In5RbS8 (C2/m), S on the In site (S_In), Wyckoff 4i, x = 0.21, y = 0, z = 0.84, growth conditions giving the defect its lowest formation energy by r²SCAN with HSE06 band edges (remark: further charges may be stable) → formation energy (EF = Eg/2) 1.16 eV
Al3Rh2V (P4/mmm) by DFT (r2SCAN) → lightness (L*) 77, CIELAB a* 0.00, CIE 1976 b* coordinate 5, CIELAB chroma C* 5
Ba2PF (Pnma) by PET-MAD, harmonic, on a structure that the potential relaxed and DFT didn't → minimum optical mode frequency at Γ from a machine-learning force field (MLFF, imaginary modes negative) 30 cm⁻¹, ML-potential frequency of the top Gamma-point phonon excluding the LO shift 285 cm⁻¹, MLIP-predicted frequency of the softest cell-doubling mode (negative for an unstable mode) 16 cm⁻¹, most negative phonon frequency (MLIP, 0 if no imaginary modes) 0 cm⁻¹, maximum phonon frequency (machine-learning potential) 286 cm⁻¹, average vibrational frequency calculated with a machine-learned force field 136 cm⁻¹
delafossite AgScO2 (R-3m) by DFT (r2SCAN) → electron–LO-phonon coupling constant αe 1.24, electron polaron binding energy 88 meV, polaron mass for electrons 0.80 m_0, hole Fröhlich coupling constant 1.63, E_bind of the hole polaron 117 meV, ⟨ħω_LO⟩ 70 meV
PaYKS4 (Imma) by r²SCAN+rVV10 → hole effective mass along b 11 m_0
C4H4I2HgN2 (C2/c), on the lattice of C4H4Br2HgN2 by DFT (LDA) → electron effective mass m* 0.94 m_0
Fe3MnSr4O12 (Im-3m) by r²SCAN+U → C11 281 GPa, C12 98.7 GPa, C44 112 GPa
PuCeN2 (R-3m) by DFT (r2SCAN) → density of states at the Fermi level with spin-orbit coupling 0.87 per eV per atom
Ga2RhMg3 (Immm), -2% uniaxial deformation along [100] by DFT (r2SCAN) → electronic density of states near the Fermi level (within about 0.2 eV) 0.444 states/eV per atom
MgHg2Zn2Te5 (R3m) by DFT-PBEsol → lowest optical-branch frequency at the BZ center (negative for an imaginary mode) 17.34 cm⁻¹
BeHgTe2 (I-42d), Ag on the Hg site (Ag_Hg) by a hydrogen-like model (on r²SCAN+rVV10's band mass) (remark: a hydrogen-like estimate) → acceptor level above the VBM 0.02 eV, ionisation energy of the defect's deepest level with respect to the closer band edge 0.02 eV
cubic perovskite ZrBaO3 by r²SCAN0 (remark: the highest of several) → zone-center LO phonon frequency 712 cm⁻¹